Calculated properties

| compound | space group | case | functional | proportion of states on the magnetic ions at the poorer edge of the DMFT band gap, defined as 0 if the gap is absent or set by a broad band [%] |
|---|---|---|---|---|
| Ni3PdPt2 | P4/mmm | double counting: fixed, kelvin: 600 | PBEsol+DMFT at 600 K with a fixed double counting | 0.00 |
| CoV2O4 | #141 | double counting: fixed, bands: pbesol, kelvin: 600 | PBEsol+DMFT at 600 K with a fixed double counting | 0.00 |
| Y2Fe5Ni3B2 | #183 | - | r2SCAN+DMFT at 600 K with a fixed double counting | 0.00 |
| Co3Se4 | Cmmm | double counting: fixed, bands: r2scan, kelvin: 600 | r2SCAN+DMFT at 600 K with a fixed double counting | 0.00 |